Computed values

Task: estimate the r2SCAN+rVV10 result for ScSb$_3$Se$_6$ (space group P2$_1$/m).
Answer: conventional cell volume 534.0 Å³ and number of formula units Z 2

Q: What does r2SCAN give for CdTlF$_3$ (space group P4mm)?
A: The conventional cell volume is 86.00 Å³, the number of atoms in the cell is 5 and the volume per atom is 17.20 Å³.

Q: What does r2SCAN+rVV10 give for Li3LuBr6 (space group C2)?
A: The conventional cell volume is 501.4 Å³, the number of formula units Z is 2 and the volume per atom is 25.07 Å³.

Q: What does r2SCAN give for HfTi2Nb2C2N3 (space group Imm2)?
A: The conventional cell volume (Z = 2) is 214.2 Å³ and the volume per atom is 10.71 Å³.

Q: What does r2SCAN+D3(BJ)-ATM give for CdCa$_2$S$_3$ (space group Immm)?
A: The conventional cell volume (12 atoms) is 277.7 Å³.

Task: estimate the r2SCAN result for Ti4Se3S (space group C2).
Answer: conventional cell volume (16 atoms) 264.4 Å³

Task: estimate the r2SCAN result for TiTa$_2$O$_8$ (space group F222).
Answer: conventional cell volume (44 atoms) 529.8 Å³

Task: estimate the LDA result for IrMoZrTi (space group F-43m).
Answer: conventional cell volume 252.7 Å³ and number of atoms in the cell 16

Q: What does HSE06+D3 give for (CH$_3$NH$_3$)$_2$CdI$_4$ (space group Cmce)?
A: The conventional cell volume is 1423 Å³ and the number of atoms in the cell is 84.

Task: estimate the PBEsol result for WVN$_2$ (space group Amm2).
Answer: conventional cell volume 148.5 Å³ and number of formula units Z 4

Task: estimate the MACE-MPA-0+D3(BJ) (machine-learned potential) result for Sn$_2$GeSe$_6$ (space group P-31m).
Answer: conventional cell volume (Z = 1) 219.2 Å³

Q: What does r2SCAN give for AuCo$_3$N (space group Pm-3m)?
A: The conventional cell volume (Z = 1) is 55.95 Å³ and the volume per atom is 11.19 Å³.

Task: estimate the MACE-MPA-0 (machine-learned potential) result for Cu$_2$CaAsP (space group P3m1).
Answer: conventional cell volume 93.46 Å³ and number of formula units Z 1

Q: What does PET-MAD-S 1.6 (machine-learned potential) give for AuTiGeSi (space group P4/nmm)?
A: The conventional cell volume is 129.0 Å³ and the number of formula units Z is 2.

Task: estimate the LDA result for SnHg$_2$GeP$_4$ (space group I-4).
Answer: conventional cell volume (16 atoms) 369.9 Å³ and volume per atom 23.12 Å³

Q: What does r2SCAN+U give for ZnFe$_2$Se$_4$O$_{16}$ (space group P-1)?
A: The conventional cell volume is 755.8 Å³, the number of formula units Z is 2 and the volume per atom is 16.43 Å³.

Q: What does GAM give for Al$_5$Ta$_3$ (space group Cmmm)?
A: The conventional cell volume (16 atoms) is 256.5 Å³ and the volume per atom is 16.03 Å³.

Q: What does r2SCAN give for GaCrVC (space group P-3m1)?
A: The conventional cell volume (8 atoms) is 90.85 Å³ and the volume per atom is 11.36 Å³.

Q: What does SevenNet-0 (machine-learned potential) give for MnCuO$_2$ (space group P-1)?
A: The conventional cell volume (Z = 1) is 48.63 Å³ and the volume per atom is 12.16 Å³.

Q: What does r2SCAN give for Ni$_6$K$_3$Ge$_2$P$_4$ (space group Cm)?
A: The conventional cell volume is 590.4 Å³, the number of atoms in the cell is 30 and the volume per atom is 19.68 Å³.

Q: What does PBEsol give for GaAuPdCa (space group R3m)?
A: The conventional cell volume (hexagonal axes, Z = 3) is 243.0 Å³.

Q: What does r2SCAN+rVV10 give for V$_2$PbO$_6$ (space group C2/c)?
A: The conventional cell volume (36 atoms) is 440.6 Å³.

Task: estimate the PET-MAD-S 1.6 (machine-learned potential) result for Al$_3$In$_3$PAs$_5$ (space group Cm).
Answer: conventional cell volume 602.1 Å³ and number of atoms in the cell 24

Q: What does r2SCAN+U give for LiFe2F6 (space group P42nm)?
A: The conventional cell volume is 202.1 Å³ and the number of atoms in the cell is 18.